| Compound | Symmetry | Functional | Optical reflectivity R at 450 nm [%] | Optical reflectivity R at 550 nm [%] | Optical reflectivity R at 633 nm [%] | Optical reflectivity R at 650 nm [%] |
|---|---|---|---|---|---|---|
| RuScH | Pmma | r2SCAN meta-GGA | 44 | 48 | 51 | 52 |